Ra2NbMoO6 [Fm-3m]
functional: r2SCAN
Weiss temperature: -712 K

Mn7SbO8(AsO4) [Imma]
functional: r2SCAN+U
Weiss temperature: -238 K

FeSO4 [Pnma]
functional: r2SCAN+U
Weiss temperature: -16 K
expt.: FeSO4 (phase not stated): Curie-Weiss temperature -31 K (anhydrous, Curie-Weiss fit to susceptibility)

K2FeS2F [P-3m1]
functional: r2SCAN
Weiss temperature: -525 K

Sr2Mn(PO4)(P2O7) [P21/c]
functional: r2SCAN+U
Weiss temperature: 7.9 K

Gd2Te4SO14 [P-1]
functional: r2SCAN
Weiss temperature: -0.79 K

RbNiRhCl6 [P312]
functional: r2SCAN+U+rVV10
Weiss temperature: 0.52 K

SrMo(PO4)2 [P-1]
functional: r2SCAN+U
Weiss temperature: -25 K